Q: What does r2SCAN meta-GGA give for Sc4Pd2AuIn (space group R-3m, No. 166)?
A: The states at Fermi level with spin-orbit coupling is 0.63 per eV per atom.

Task: estimate the r2SCAN+rVV10 result for CrV2Te6 (space group C2/m).
Answer: states at Fermi level with spin-orbit coupling 0.47 per eV per atom